Computed values

r2SCAN+U predicts that K2NaMnO4 (space group Fddd) has a unit cell volume of 1990 Å³ and a number of formula units Z of 16.

LDA gives SnCdSSe (space group R3m) a unit cell volume (hexagonal axes) of 267.0 Å³, a number of formula units Z of 3 and a volume per atom of 22.25 Å³.

r²SCAN predicts that MgZn (space group Pnma) has a unit cell volume (8 atoms) of 141.5 Å³.

rVV10 predicts that In4Al2PBi5 (space group P3m1) has a unit cell volume (Z = 1) of 427.8 Å³.

r2SCAN+D4 predicts that (S2Cl2)(POCl3) (space group P1) has a unit cell volume (9 atoms) of 248.1 Å³.

r²SCAN predicts that A15 Mo3Al has a unit cell volume of 121.0 Å³ and a number of atoms in the cell of 8.

GGA-PBE gives calcite-type vanadium borate a unit cell volume (hexagonal axes) of 273.2 Å³, a number of formula units Z of 6 and a volume per atom of 9.107 Å³.

HSE gives Ca2YAgSe4 (space group P2/m) a unit cell volume of 201.5 Å³ and a number of atoms in the cell of 8.

r²SCAN gives TiCu2Ga (space group F-43m) a unit cell volume of 213.8 Å³ and a number of formula units Z of 4.

r²SCAN predicts that Zr6Sn2Ge (space group P-62m) has a unit cell volume (Z = 1) of 198.8 Å³.

PET-OMAD-S (machine-learned potential) gives B20 RhSn a unit cell volume of 134.5 Å³, a number of formula units Z of 4 and a volume per atom of 16.82 Å³.

HSEsol gives ilmenite-type nickel titanate a unit cell volume (hexagonal axes, 30 atoms) of 292.5 Å³ and a volume per atom of 9.750 Å³.

r²SCAN predicts that Ta5Mn6Al (space group Immm) has a unit cell volume (Z = 2) of 332.6 Å³.

LDA+U gives Ba2CuO2F (space group R-3m) a unit cell volume (hexagonal axes, Z = 3) of 365.5 Å³.

HSE predicts that Tl2TiO5 (space group Pbam) has a unit cell volume (64 atoms) of 814.1 Å³.

GGA-PBEsol predicts that BaPd2Al2 (space group P4/nmm) has a unit cell volume (Z = 2) of 207.5 Å³ and a volume per atom of 20.75 Å³.

OFR2 predicts that ZnGePAs (space group R3m) has a unit cell volume (hexagonal axes, Z = 3) of 253.1 Å³.

PET-OMAD-S (machine-learned potential) gives Rb4SSe (space group R-3m) a unit cell volume (hexagonal axes) of 715.4 Å³ and a number of formula units Z of 3.

GGA-PBEsol gives ScCu4Sb2 (space group P42/mnm) a unit cell volume (Z = 2) of 230.4 Å³.

r²SCAN gives WAlC2 (space group P-6m2) a unit cell volume (4 atoms) of 40.88 Å³.

GGA-PBEsol gives silicon diselenide (SiSe2) (space group P6322) a unit cell volume (Z = 4) of 400.8 Å³.

MACE-MPA-0 (machine-learned potential) predicts that AlCrO3 (space group R3c) has a unit cell volume (hexagonal axes, Z = 6) of 286.0 Å³.

r²SCAN gives Cd2SnPbPSb3 (space group P1) a unit cell volume of 265.2 Å³ and a number of atoms in the cell of 8.

GGA-PBEsol gives Sr2HfZrO6 (space group Pmm2) a unit cell volume of 140.2 Å³, a number of formula units Z of 1 and a volume per atom of 14.02 Å³.

r²SCAN gives Ga4SbP3 (space group P-43m) a unit cell volume of 177.8 Å³ and a number of atoms in the cell of 8.

r²SCAN gives Na2AgSn2 (space group I41/a) a unit cell volume (40 atoms) of 953.2 Å³.

GAM predicts that BaSr5SSe3Te2 (space group Cm) has a unit cell volume (24 atoms) of 843.5 Å³.

GGA-PBEsol gives SnGeSe4 (space group C2) a unit cell volume of 343.3 Å³, a number of formula units Z of 2 and a volume per atom of 28.61 Å³.

r2SCAN+rVV10 gives CaMn2O4 (space group Ama2) a unit cell volume of 296.0 Å³ and a number of formula units Z of 4.

PET-OMat-S+D3(BJ) (machine-learned potential) predicts that Li2AcBSe3S (space group Cm) has a unit cell volume (16 atoms) of 320.1 Å³.

SevenNet-0 (machine-learned potential) predicts that Hf3SnO8 (space group Pmm2) has a unit cell volume (12 atoms) of 138.1 Å³.

r²SCAN predicts that Tb4Zn3Al (space group Pmmm) has a unit cell volume of 182.9 Å³ and a number of atoms in the cell of 8.